Q: What does SevenNet-l3i5 (machine-learned potential) give for BaSr3Zr4O12 [Pm]?
A: The volume of the unit cell is 292.3 Å³ and the number of atoms in the cell is 20.

Task: estimate the r2SCAN result for rock salt zinc monosulfide.
Answer: volume of the unit cell (Z = 4) 129.8 Å³

Task: estimate the r2SCAN result for Ta2Ni3Si Laves phase.
Answer: volume of the unit cell 154.0 Å³ and number of atoms in the cell 12

Q: What does r²SCAN+rVV10 give for Li2PbSnBi5Sb [R3m]?
A: The volume of the unit cell (hexagonal axes, Z = 3) is 924.3 Å³ and the volume per atom is 30.81 Å³.

Q: What does MACE-MPA-0 (machine-learned potential) give for SiGe [P3m1]?
A: The volume of the unit cell (8 atoms) is 174.3 Å³.

Task: estimate the MACE-MPA-0 (machine-learned potential) result for TaCoIrAl [Pmmm].
Answer: volume of the unit cell (Z = 1) 56.70 Å³

Task: estimate the r2SCAN result for Fe4Pt [R-3m].
Answer: volume of the unit cell (hexagonal axes) 191.1 Å³ and number of atoms in the cell 15

Q: What does PBE give for LiNiSn2 [P-3m1]?
A: The volume of the unit cell (4 atoms) is 80.93 Å³.

Task: estimate the r²SCAN+D4 result for lanthanum diiodide (LaI2) [P-3m1].
Answer: volume of the unit cell (3 atoms) 122.5 Å³

Q: What does HSE12s give for V2Rh2In [I4/mmm]?
A: The volume of the unit cell is 145.0 Å³ and the number of atoms in the cell is 10.

Q: What does SevenNet-0 (machine-learned potential) give for Sc2InN3 [P-3m1]?
A: The volume of the unit cell (6 atoms) is 71.25 Å³.

Task: estimate the r2SCAN result for Li5Ag4Sb3 [P31m].
Answer: volume of the unit cell 670.0 Å³ and number of atoms in the cell 36

Task: estimate the PBEsol result for CoPd3Ni3 [Imm2].
Answer: volume of the unit cell (14 atoms) 172.9 Å³

Task: estimate the PET-OMat-S (machine-learned potential) result for Zn4S3Se [Pm].
Answer: volume of the unit cell 168.3 Å³ and number of formula units Z 1

Q: What does r2SCAN give for GdY3Al4O12 [Pm]?
A: The volume of the unit cell is 204.6 Å³ and the number of formula units Z is 1.

Task: estimate the r²SCAN+rVV10 result for lithium gallium disulfide (LiGaS2) [I-42d].
Answer: volume of the unit cell 315.3 Å³ and number of formula units Z 4

Q: What does r2SCAN give for La3FeSb6 [C2/m]?
A: The volume of the unit cell is 1180 Å³ and the number of formula units Z is 4.

Task: estimate the PBE result for cubic cesium cadmium trichloride [Pm-3m].
Answer: volume of the unit cell (5 atoms) 151.0 Å³ and volume per atom 30.19 Å³

Task: estimate the PBE+D3(BJ) result for InAl2Ga3N6 [Cm].
Answer: volume of the unit cell 285.3 Å³ and number of atoms in the cell 24

Q: What does r2SCAN give for Nb2V4N3 [C2]?
A: The volume of the unit cell is 205.8 Å³ and the number of atoms in the cell is 18.

Q: What does PBEsol give for YFeS3 [Pm-3m]?
A: The volume of the unit cell (5 atoms) is 88.67 Å³ and the volume per atom is 17.73 Å³.

Q: What does r2SCAN give for Sr2ZnGa7 [P-4m2]?
A: The volume of the unit cell is 206.4 Å³ and the number of formula units Z is 1.

Task: estimate the PBEsol result for zinc monoxide (ZnO) [F-43m].
Answer: volume of the unit cell (Z = 4) 94.77 Å³

Task: estimate the HSE06 result for CuZn2Si4BN8 [Pmn21].
Answer: volume of the unit cell 300.2 Å³ and number of formula units Z 2

Task: estimate the r2SCAN result for ErMn2Ge2 [I4/mmm].
Answer: volume of the unit cell (Z = 2) 177.4 Å³

Q: What does r2SCAN give for RbCr2F6 [C2]?
A: The volume of the unit cell is 1099 Å³ and the number of atoms in the cell is 72.

Task: estimate the r2SCAN result for BeZnTe2 [P-4m2].
Answer: volume of the unit cell (4 atoms) 102.2 Å³ and volume per atom 25.54 Å³

Task: estimate the r2SCAN result for marcasite-type iron diphosphide [Pnnm].
Answer: volume of the unit cell (Z = 2) 75.29 Å³

Q: What does HSE06 give for stannite copper cadmium tin sulphide?
A: The volume of the unit cell is 344.4 Å³ and the number of atoms in the cell is 16.

Q: What does r2SCAN give for Mn2CoNi [P4/mmm]?
A: The volume of the unit cell is 47.88 Å³ and the number of atoms in the cell is 4.

Q: What does revPBE+D3 give for Na3WO4Cl [P4/nmm] (remark: D3 may have made this false)?
A: The volume of the unit cell is 301.5 Å³ and the number of formula units Z is 2.

Q: What does PBEsol give for Cd2In2AlGaO8 [R3m]?
A: The volume of the unit cell (hexagonal axes) is 524.0 Å³ and the number of atoms in the cell is 42.